| Crystal | Space group | System | Theory | Energy relative to the R3m order with 29% unlike pairs [meV/atom] |
|---|---|---|---|---|
| rhombohedral In7P4As3 | R3m, rhombohedral | R3m ordered phase, 14% dissimilar pairs | MS0 | -0.454 |